triclinic Sr2AgIrO6 [P-1]
functional: r2SCAN meta-GGA
MFA critical temperature T_c: 222 K
Θ_CW: -60 K
magnon bandwidth W: 222 meV
slowest magnon speed: 3.8 km/s

beta-TiBr3
functional: r2SCAN+U+rVV10
MFA critical temperature T_c: 640 K
Θ_CW: -700 K
magnon bandwidth W: 315 meV
maximum spin-wave velocity: 150 km/s

tetragonal Ba3Gd2O7 [I4/mmm]
functional: r2SCAN meta-GGA
MFA critical temperature T_c: 386 K
Θ_CW: 386 K
magnon bandwidth W: 58 meV

monoclinic CaFeF5 [C2/c]
functional: r2SCAN+U
MFA critical temperature T_c: 146 K
Θ_CW: -151 K
magnon bandwidth W: 15 meV
maximum spin-wave velocity: 8.7 km/s
measured: CaFeF5 (P21/c): Curie-Weiss temperature = -202 K (powder, magnetic susceptibility)

tetragonal BaCu4O4 [P4/nbm]
functional: r2SCAN meta-GGA
MFA critical temperature T_c: 399 K
Θ_CW: 385 K
magnon bandwidth W: 794 meV

FrMnAs [P4/nmm]
functional: r2SCAN meta-GGA
MFA critical temperature T_c: 996 K
Θ_CW: -1710 K
magnon bandwidth W: 112 meV
slowest magnon speed: 9.3 km/s

ScTiRh [P4/nmm]
functional: r2SCAN meta-GGA
MFA critical temperature T_c: 559 K
Θ_CW: 559 K
magnon bandwidth W: 761 meV

orthorhombic Na4Ni(P2O7)F2 [Imma]
functional: r2SCAN+U
MFA critical temperature T_c: 26 K
Θ_CW: -26 K
magnon bandwidth W: 6.8 meV
maximum spin-wave velocity: 3.6 km/s